Computed values

When the (20$\bar{1}$) surface plane of NiTi$_4$S$_8$ (C2/m) (outermost layer 4 S, subsurface Ti) is calculated with DFT-r2SCAN, the work function φ is 5.7 eV.

We ran DFT-r2SCAN on the (130) surface of Fe5Co (Cmmm) (ending in half a plane of Fe2Co over 3 Fe) and found that its work function φ is 3.9 eV.

When the (0001) surface plane of ordered TaSe$_{1.5}$S$_{0.5}$ (P$\bar{6}$m2) (outermost layer Se, subsurface Ta, Se, Se, Ta, Se and S) is calculated with r2SCAN+rVV10, the work function φ is 5.5 eV.

We ran DFT-PBEsol on the (100) surface plane of SrRh$_2$Al$_2$ (P4/nmm) (4.3 Å film) and found that its work function φ is 2.8 eV.

When the (010) surface plane of MgNiSi (Pnma) (11.9 Å film) is calculated with DFT-PBEsol, the work function φ is 4.5 eV.

When the (100) surface plane of Y$_2$CoB$_{10}$ (Pbam) (outermost layer half a layer of YB$_2$, subsurface B) is calculated with DFT-r2SCAN, the work function φ is 4.6 eV.

When the (100) surface plane of Mg$_2$Zn$_2$Al (P4/mbm) (9.9 Å film) is calculated with N12, the work function φ is 3.4 eV.

We ran DFT-r2SCAN on the (110) surface of LaNi4Si (Cmmm) (ending in Ni over NiSi) and found that its work function φ is 4.8 eV.